Simulation summary

DFT-r2SCAN predicts that Rb2LiLaBr6 (space group Fm-3m) has a shear modulus of 8 GPa and a Young's modulus of 21 GPa.
When LiAlSi2O6 (C2/c) is measured, the density is 3.18 g/cm³ (spodumene, specific gravity). DFT-r2SCAN predicts that LiAlSi$_2$O$_6$ (space group C2/c) has a density of 3.17 g/cm³, an energy above competing phases of 7 meV/atom and a cohesive energy of 6.18 eV/atom.
learned potential, on a structure that it relaxed and DFT didn't gives MgCuSn(111) surface (space group F$\bar{4}$3m) an adsorption energy of H by a learned potential, which relaxed the structure of -0.31 eV, an adsorption energy of CH3 by a learned potential, which relaxed the structure of 0.37 eV and an adsorption energy of H less that of CH3 by a learned potential, which relaxed the structure of -0.67 eV.
DFT-r2SCAN gives UFe4P12 (space group Im-3) a density of 5.95 g/cm³, an energy above competing phases of -38 meV/atom and a cohesive energy of 4.36 eV/atom.
r2SCAN+D4, from the optical spectrum gives HgI$_3$ (space group Pmmn) a plasma energy of the free electrons of 3.60 eV.
PBE+SOC gives W$_3$Ag (space group Pm$\bar{3}$m) a volume of 16.0 Å³ per atom.
DFT-PBEsol gives Mg$_2$TiSiO$_6$ (space group R3) (remark: doubtful) a mean electron effective mass of 2.10 electron masses.
PET-OMat-S (machine-learned potential) predicts that Mo3Ti (space group Pm-3n) has a volume of 16.0 Å³ per atom.